crystal, space group, theory, remark, total magnetic moment [μB/formula unit]
EuWO4Cl, C2/m, DFT-r2SCAN, the magnetic order is undecided, 6.00
Cs3Mg2ZnSb3, Pmmn, HSE06+D3, -, 0.00
Sr2SiS4, P21, DFT-r2SCAN, -, 0.00
Mn2Fe3Al, "P4/mmm, tetragonal", PBEsol+SOC, another spin order may be lower, 5.08
K2NiSb2, "Cmcm, orthorhombic", r²SCAN+rVV10, -, 0.00
CsCrCl2F, "I4/mcm, tetragonal", r²SCAN+rVV10, -, 0.00
NaZr3O2N2, "P6_3/mmc, hexagonal", DFT-r2SCAN, -, 0.00
ZrFe4P2, "P4_2/mnm, tetragonal", DFT-r2SCAN, -, 9.37
TiCo2Bi, "Fm-3m, cubic", DFT-PBE, another spin order may be lower, 1.83
Cu2B2SeS3, "C2, monoclinic", r²SCAN+rVV10, -, 0.00
CaGaAlGe, "P-3m1, trigonal", DFT-r2SCAN, -, 0.00
rock-salt SrO, Fm-3m, DFT-r2SCAN, -, 0.00
Sc2TiN3, P-3m1, DFT-r2SCAN, -, 0.00
MgSO3·6H2O, "R3, rhombohedral", r²SCAN+rVV10, -, 0.00
MnBiBO4, "Cmce, orthorhombic", DFT-r2SCAN, -, 0.00
Sc2CoZn3, "R-3m, rhombohedral", DFT-r2SCAN, -, 0.74
Ru3AgNi2, "P3m1, trigonal", DFT-HSE06, another spin order may be lower, 1.95
Ag2NiO2, "R-3m, rhombohedral", DFT-PBEsol, other calculations of this phase find no net moment, 0.58
Ag2AlBO4, I-4, DFT-HSE06, -, 0.00
Sr2MnZnO2Se2, "Cm, monoclinic", WC, -, 0.00
β-erbium dihydride, "Fm-3m, cubic", LDA+U, other calculations of this phase find no net moment, 2.47
MgZn2-type HfMn2, -, DFT-PBEsol, -, 0.8
Ga7Al8SbAs16, R3m, r²SCANh, -, 0.00
MnPd, "Pm-3m, cubic", revPBE, in its own antiferromagnetic order, 0.00